triuranium silicide in Pm3̄m, No. 221
functional: r2SCAN-L
conventional cell volume: 78.26 Å³
number of atoms in the cell: 4

AgSbTe in C2/c, No. 15
functional: r2SCAN+rVV10
conventional cell volume: 676.3 Å³
number of formula units Z: 8

Pb₂HfNbO₆ in Fm3̄m, No. 225
functional: PBEsol
conventional cell volume (40 atoms): 542.8 Å³
volume per atom: 13.57 Å³

MnHfN₂ in P6₃mc, No. 186
functional: r2SCAN
conventional cell volume (Z = 2): 98.32 Å³
volume per atom: 12.29 Å³

Fe₂Ge₃ in P4̄c2, No. 116
functional: r2SCAN+D3
conventional cell volume: 274.6 Å³
number of atoms in the cell: 20

Cs₂NaAlF₆ in Fm3̄m, No. 225
functional: PBE
conventional cell volume (Z = 4): 669.2 Å³

CaTaNO2 in Imma
functional: PBEsol
conventional cell volume: 255.7 Å³
number of formula units Z: 4
volume per atom: 12.79 Å³

Th2N2S in P-3m1
functional: r2SCAN
conventional cell volume (Z = 1): 97.25 Å³